Simulation summary

When Cl$_\text{Se}$ in ordered Hg$_{0.5}$Zn$_{0.5}$Se (P$\bar{4}$m2) (substituted fraction x = 1/16) is calculated with hybrid DFT (HSE06), the calculated widest DOS gap near the Fermi level E$_F$ is 0.811 eV and the calculated highest occupied to lowest unoccupied eigenvalue gap is 0.000 eV.